First-principles data

At the r2SCAN level, the strontium aluminum oxide SrAl4O7 (space group #31) shows a molar heat capacity at constant volume at 50 K of 35 J/(mol K), a molar heat capacity at constant volume at 100 K of 80 J/(mol K), a molar heat capacity at constant volume at 200 K of 151 J/(mol K), a molar heat capacity at constant volume at 298 K of 200 J/(mol K), a molar heat capacity at constant volume at 600 K of 264 J/(mol K) and a molar heat capacity at constant volume at 1000 K of 286 J/(mol K).

At the r²SCAN+rVV10 level, SnAg2Te2S (space group #36) shows a molar heat capacity at constant volume at 50 K of 75.0 J/(mol K), a molar heat capacity at constant volume at 100 K of 114.0 J/(mol K), a molar heat capacity at constant volume at 200 K of 138.0 J/(mol K), a molar heat capacity at constant volume at 298 K of 144.0 J/(mol K), a molar heat capacity at constant volume at 600 K of 148.2 J/(mol K) and a molar heat capacity at constant volume at 1000 K of 149.4 J/(mol K).

According to r2SCAN, the scandium germanide Sc5Ge3 (space group #193) has a molar heat capacity at constant volume at 50 K of 41.6 J/(mol K), a molar heat capacity at constant volume at 100 K of 116.8 J/(mol K), a molar heat capacity at constant volume at 200 K of 171.2 J/(mol K), a molar heat capacity at constant volume at 298 K of 186.4 J/(mol K), a molar heat capacity at constant volume at 600 K of 196.0 J/(mol K) and a molar heat capacity at constant volume at 1000 K of 198.4 J/(mol K).

According to r²SCAN+rVV10, AuInSe2 (space group I-42m) has a molar heat capacity at constant volume at 50 K of 46.8 J/(mol K), a molar heat capacity at constant volume at 100 K of 74.4 J/(mol K), a molar heat capacity at constant volume at 200 K of 91.6 J/(mol K), a molar heat capacity at constant volume at 298 K of 96.0 J/(mol K), a molar heat capacity at constant volume at 600 K of 98.8 J/(mol K) and a molar heat capacity at constant volume at 1000 K of 99.6 J/(mol K).

At the r2SCAN level, KCdAu3C6N6 (space group #149) shows a molar heat capacity at constant volume at 50 K of 119 J/(mol K), a molar heat capacity at constant volume at 100 K of 196 J/(mol K), a molar heat capacity at constant volume at 200 K of 286 J/(mol K), a molar heat capacity at constant volume at 298 K of 326 J/(mol K), a molar heat capacity at constant volume at 600 K of 367 J/(mol K) and a molar heat capacity at constant volume at 1000 K of 393 J/(mol K).

At the r2SCAN level, the strontium nickel carbide SrNiC2 (space group #38) shows a molar heat capacity at constant volume at 50 K of 13.6 J/(mol K), a molar heat capacity at constant volume at 100 K of 36.8 J/(mol K), a molar heat capacity at constant volume at 200 K of 63.6 J/(mol K), a molar heat capacity at constant volume at 298 K of 76.4 J/(mol K), a molar heat capacity at constant volume at 600 K of 90.0 J/(mol K) and a molar heat capacity at constant volume at 1000 K of 95.6 J/(mol K).

According to r2SCAN, the calcium lanthanum rhodium oxide Ca3LaRhO6 (space group #167) has a molar heat capacity at constant volume at 50 K of 35 J/(mol K), a molar heat capacity at constant volume at 100 K of 103 J/(mol K), a molar heat capacity at constant volume at 200 K of 190 J/(mol K), a molar heat capacity at constant volume at 298 K of 228 J/(mol K), a molar heat capacity at constant volume at 600 K of 261 J/(mol K) and a molar heat capacity at constant volume at 1000 K of 270 J/(mol K).

According to r²SCAN+rVV10, 1T-TiTe2 (space group #164) has a molar heat capacity at constant volume at 50 K of 30.0 J/(mol K), a molar heat capacity at constant volume at 100 K of 55.2 J/(mol K), a molar heat capacity at constant volume at 200 K of 68.7 J/(mol K), a molar heat capacity at constant volume at 298 K of 72.0 J/(mol K), a molar heat capacity at constant volume at 600 K of 74.1 J/(mol K) and a molar heat capacity at constant volume at 1000 K of 74.7 J/(mol K).

At the r2SCAN level, La3Si6N11 (space group P4bm) shows a molar heat capacity at constant volume at 50 K of 38 J/(mol K), a molar heat capacity at constant volume at 100 K of 106 J/(mol K), a molar heat capacity at constant volume at 200 K of 228 J/(mol K), a molar heat capacity at constant volume at 298 K of 312 J/(mol K), a molar heat capacity at constant volume at 600 K of 430 J/(mol K) and a molar heat capacity at constant volume at 1000 K of 472 J/(mol K).

According to r2SCAN, Li2Ti3O7 (space group P21/m) has a molar heat capacity at constant volume at 50 K of 16 J/(mol K), a molar heat capacity at constant volume at 100 K of 68 J/(mol K), a molar heat capacity at constant volume at 200 K of 167 J/(mol K), a molar heat capacity at constant volume at 298 K of 218 J/(mol K), a molar heat capacity at constant volume at 600 K of 274 J/(mol K) and a molar heat capacity at constant volume at 1000 K of 289 J/(mol K).

At the r2SCAN level, enargite-type Cu3SbS4 shows a molar heat capacity at constant volume at 50 K of 60.0 J/(mol K), a molar heat capacity at constant volume at 100 K of 116.0 J/(mol K), a molar heat capacity at constant volume at 200 K of 168.0 J/(mol K), a molar heat capacity at constant volume at 298 K of 184.0 J/(mol K), a molar heat capacity at constant volume at 600 K of 195.2 J/(mol K) and a molar heat capacity at constant volume at 1000 K of 198.4 J/(mol K).

According to r2SCAN, the gadolinium yttrium oxide Gd3Y13O24 (space group #5) has a molar heat capacity at constant volume at 50 K of 104 J/(mol K), a molar heat capacity at constant volume at 100 K of 324 J/(mol K), a molar heat capacity at constant volume at 200 K of 660 J/(mol K), a molar heat capacity at constant volume at 298 K of 808 J/(mol K), a molar heat capacity at constant volume at 600 K of 944 J/(mol K) and a molar heat capacity at constant volume at 1000 K of 976 J/(mol K).

At the r²SCAN+rVV10 level, Cu2As2Se5 (space group #12) shows a molar heat capacity at constant volume at 50 K of 95.4 J/(mol K), a molar heat capacity at constant volume at 100 K of 160.2 J/(mol K), a molar heat capacity at constant volume at 200 K of 203.4 J/(mol K), a molar heat capacity at constant volume at 298 K of 214.2 J/(mol K), a molar heat capacity at constant volume at 600 K of 222.3 J/(mol K) and a molar heat capacity at constant volume at 1000 K of 223.2 J/(mol K).

According to r2SCAN, MnCo4Ga5 intermetallic (space group #123) has a molar heat capacity at constant volume at 50 K of 46 J/(mol K), a molar heat capacity at constant volume at 100 K of 141 J/(mol K), a molar heat capacity at constant volume at 200 K of 213 J/(mol K), a molar heat capacity at constant volume at 298 K of 232 J/(mol K), a molar heat capacity at constant volume at 600 K of 245 J/(mol K) and a molar heat capacity at constant volume at 1000 K of 248 J/(mol K).

At the r2SCAN level, pyroxene ZnCaGe2O6 shows a molar heat capacity at constant volume at 50 K of 27 J/(mol K), a molar heat capacity at constant volume at 100 K of 80 J/(mol K), a molar heat capacity at constant volume at 200 K of 151 J/(mol K), a molar heat capacity at constant volume at 298 K of 187 J/(mol K), a molar heat capacity at constant volume at 600 K of 229 J/(mol K) and a molar heat capacity at constant volume at 1000 K of 241 J/(mol K).

According to r2SCAN, CoLi2GeS4 (space group #7) has a molar heat capacity at constant volume at 50 K of 35.2 J/(mol K), a molar heat capacity at constant volume at 100 K of 84.8 J/(mol K), a molar heat capacity at constant volume at 200 K of 148.8 J/(mol K), a molar heat capacity at constant volume at 298 K of 172.8 J/(mol K), a molar heat capacity at constant volume at 600 K of 192.0 J/(mol K) and a molar heat capacity at constant volume at 1000 K of 196.8 J/(mol K).

At the r2SCAN level, verbeekite (PdSe2) shows a molar heat capacity at constant volume at 50 K of 24.0 J/(mol K), a molar heat capacity at constant volume at 100 K of 50.4 J/(mol K), a molar heat capacity at constant volume at 200 K of 66.9 J/(mol K), a molar heat capacity at constant volume at 298 K of 71.1 J/(mol K), a molar heat capacity at constant volume at 600 K of 73.8 J/(mol K) and a molar heat capacity at constant volume at 1000 K of 74.4 J/(mol K).

According to r2SCAN, the magnesium chromium vanadium sulfide MgCr2V2S8 (space group #44) has a molar heat capacity at constant volume at 50 K of 48 J/(mol K), a molar heat capacity at constant volume at 100 K of 142 J/(mol K), a molar heat capacity at constant volume at 200 K of 250 J/(mol K), a molar heat capacity at constant volume at 298 K of 286 J/(mol K), a molar heat capacity at constant volume at 600 K of 315 J/(mol K) and a molar heat capacity at constant volume at 1000 K of 321 J/(mol K).

According to r²SCAN+rVV10, In4ZnP4S (space group #160) has a molar heat capacity at constant volume at 50 K of 73 J/(mol K), a molar heat capacity at constant volume at 100 K of 135 J/(mol K), a molar heat capacity at constant volume at 200 K of 202 J/(mol K), a molar heat capacity at constant volume at 298 K of 225 J/(mol K), a molar heat capacity at constant volume at 600 K of 243 J/(mol K) and a molar heat capacity at constant volume at 1000 K of 247 J/(mol K).

At the r²SCAN+rVV10 level, Ga2Mg2Se3S2 (space group #164) shows a molar heat capacity at constant volume at 50 K of 55.8 J/(mol K), a molar heat capacity at constant volume at 100 K of 126.9 J/(mol K), a molar heat capacity at constant volume at 200 K of 187.2 J/(mol K), a molar heat capacity at constant volume at 298 K of 206.1 J/(mol K), a molar heat capacity at constant volume at 600 K of 219.6 J/(mol K) and a molar heat capacity at constant volume at 1000 K of 222.3 J/(mol K).

At the r2SCAN level, CuAlSiSe4 (space group I-4) shows a molar heat capacity at constant volume at 50 K of 52.5 J/(mol K), a molar heat capacity at constant volume at 100 K of 100.1 J/(mol K), a molar heat capacity at constant volume at 200 K of 142.8 J/(mol K), a molar heat capacity at constant volume at 298 K of 158.2 J/(mol K), a molar heat capacity at constant volume at 600 K of 170.1 J/(mol K) and a molar heat capacity at constant volume at 1000 K of 172.9 J/(mol K).

According to r²SCAN+rVV10, KTlO (space group C2/m) has a molar heat capacity at constant volume at 50 K of 27.6 J/(mol K), a molar heat capacity at constant volume at 100 K of 48.0 J/(mol K), a molar heat capacity at constant volume at 200 K of 64.5 J/(mol K), a molar heat capacity at constant volume at 298 K of 69.6 J/(mol K), a molar heat capacity at constant volume at 600 K of 73.5 J/(mol K) and a molar heat capacity at constant volume at 1000 K of 74.4 J/(mol K).

According to r²SCAN+U, the sodium strontium chromium fluoride NaSrCrF6 (space group #14) has a molar heat capacity at constant volume at 50 K of 44.1 J/(mol K), a molar heat capacity at constant volume at 100 K of 99.9 J/(mol K), a molar heat capacity at constant volume at 200 K of 163.8 J/(mol K), a molar heat capacity at constant volume at 298 K of 190.8 J/(mol K), a molar heat capacity at constant volume at 600 K of 215.1 J/(mol K) and a molar heat capacity at constant volume at 1000 K of 220.5 J/(mol K).

At the r²SCAN+U level, the barium manganese fluoride BaMnF4 (space group #36) shows a molar heat capacity at constant volume at 50 K of 36.6 J/(mol K), a molar heat capacity at constant volume at 100 K of 80.4 J/(mol K), a molar heat capacity at constant volume at 200 K of 121.2 J/(mol K), a molar heat capacity at constant volume at 298 K of 135.0 J/(mol K), a molar heat capacity at constant volume at 600 K of 145.8 J/(mol K) and a molar heat capacity at constant volume at 1000 K of 148.2 J/(mol K).

According to r2SCAN, ZnCuSr2O2Se2 (space group #156) has a molar heat capacity at constant volume at 50 K of 60.8 J/(mol K), a molar heat capacity at constant volume at 100 K of 118.4 J/(mol K), a molar heat capacity at constant volume at 200 K of 164.8 J/(mol K), a molar heat capacity at constant volume at 298 K of 181.6 J/(mol K), a molar heat capacity at constant volume at 600 K of 194.4 J/(mol K) and a molar heat capacity at constant volume at 1000 K of 197.6 J/(mol K).

According to r2SCAN, Cu4NiSi2S7 (space group P1) has a molar heat capacity at constant volume at 50 K of 77 J/(mol K), a molar heat capacity at constant volume at 100 K of 165 J/(mol K), a molar heat capacity at constant volume at 200 K of 266 J/(mol K), a molar heat capacity at constant volume at 298 K of 304 J/(mol K), a molar heat capacity at constant volume at 600 K of 337 J/(mol K) and a molar heat capacity at constant volume at 1000 K of 344 J/(mol K).

At the r²SCAN+U level, the calcium nickel oxide Ca4NiO6 (space group #167) shows a molar heat capacity at constant volume at 50 K of 19 J/(mol K), a molar heat capacity at constant volume at 100 K of 78 J/(mol K), a molar heat capacity at constant volume at 200 K of 173 J/(mol K), a molar heat capacity at constant volume at 298 K of 218 J/(mol K), a molar heat capacity at constant volume at 600 K of 257 J/(mol K) and a molar heat capacity at constant volume at 1000 K of 268 J/(mol K).

At the r²SCAN+rVV10 level, Na(CH4ON2)Cl·H2O (space group C2) shows a molar heat capacity at constant volume at 50 K of 44 J/(mol K), a molar heat capacity at constant volume at 100 K of 87 J/(mol K), a molar heat capacity at constant volume at 200 K of 135 J/(mol K), a molar heat capacity at constant volume at 298 K of 168 J/(mol K), a molar heat capacity at constant volume at 600 K of 222 J/(mol K) and a molar heat capacity at constant volume at 1000 K of 257 J/(mol K).

At the r²SCAN+U level, the bismuth manganese iridium oxide BiMnIrO6 (space group #102) shows a molar heat capacity at constant volume at 50 K of 29.7 J/(mol K), a molar heat capacity at constant volume at 100 K of 75.6 J/(mol K), a molar heat capacity at constant volume at 200 K of 143.1 J/(mol K), a molar heat capacity at constant volume at 298 K of 177.3 J/(mol K), a molar heat capacity at constant volume at 600 K of 210.6 J/(mol K) and a molar heat capacity at constant volume at 1000 K of 219.6 J/(mol K).

According to r²SCAN+U, MoO2Te (space group #2) has a molar heat capacity at constant volume at 50 K of 20.0 J/(mol K), a molar heat capacity at constant volume at 100 K of 41.2 J/(mol K), a molar heat capacity at constant volume at 200 K of 70.4 J/(mol K), a molar heat capacity at constant volume at 298 K of 83.6 J/(mol K), a molar heat capacity at constant volume at 600 K of 95.2 J/(mol K) and a molar heat capacity at constant volume at 1000 K of 98.0 J/(mol K).

At the r²SCAN+rVV10 level, BeCu2GeTe4 (space group #82) shows a molar heat capacity at constant volume at 50 K of 72.8 J/(mol K), a molar heat capacity at constant volume at 100 K of 130.4 J/(mol K), a molar heat capacity at constant volume at 200 K of 172.0 J/(mol K), a molar heat capacity at constant volume at 298 K of 185.6 J/(mol K), a molar heat capacity at constant volume at 600 K of 196.0 J/(mol K) and a molar heat capacity at constant volume at 1000 K of 198.4 J/(mol K).

At the r²SCAN+rVV10 level, GaSiSe (space group #166) shows a molar heat capacity at constant volume at 50 K of 18.3 J/(mol K), a molar heat capacity at constant volume at 100 K of 39.3 J/(mol K), a molar heat capacity at constant volume at 200 K of 59.1 J/(mol K), a molar heat capacity at constant volume at 298 K of 66.6 J/(mol K), a molar heat capacity at constant volume at 600 K of 72.6 J/(mol K) and a molar heat capacity at constant volume at 1000 K of 74.1 J/(mol K).